First-principles data

[r2SCAN+rVV10] RbBePS₄ (space group #82): volume of the unit cell = 332.9 Å³, number of atoms in the cell = 14
[DFT (r2SCAN)] Zr₂AgGa (space group #225): conventional cell volume (16 atoms) = 311.0 Å³